Calculated properties

Formula & Space group & Method & Energy above hull [meV/atom] & Cohesive energy [eV/atom] & States at Fermi level [per eV per atom] & Unenhanced Sommerfeld coefficient [mJ/(mol K²)] & Density [g/cm³] & Formation energy with spin-orbit coupling [eV/atom] \\
\hline
Mo2Pt9Zn & P4/mmm & r²SCAN & 58 & 5.61 & 0.73 & 20.6 & 18.37 & -0.273 \\